r2SCAN with HSE06 band edges run on ordered Mg₀.₁₂₅Zn₀.₈₇₅O (Cm, #8), Li_Mg (remark: further charges may be stable) finished: ε(0/-) − Ev = 0.57 eV, Ec − ε(0/-) = 2.25 eV
HSE06 hybrid DFT run on yttrium aluminium monoclinic (YAM), V_O, on the 4e position, fractional coordinates 0.08, 0.51, 0.39 (remark: further charges may be stable) finished: ε(2+/+) − Ev = 3.57 eV, Ec − ε(2+/+) = 2.46 eV, ε(+/0) − Ev = 4.53 eV, Ec − ε(+/0) = 1.50 eV
r2SCAN+rVV10 with HSE06 band edges run on barium disulfide (BaS₂) (C2/c, #15), N_S finished: ε(+/0) − Ev = 0.97 eV, Ec − ε(+/0) = 1.73 eV, ε(0/-) − Ev = 1.88 eV, Ec − ε(0/-) = 0.83 eV
PBE0 run on HfO2 (Pca21), Ta on Hf's site next to Y on Hf's site (remark: some electrons of Ta_Hf–Y_Hf(-3) may be the host's own) finished: ε(-/3-) − Ev = 5.76 eV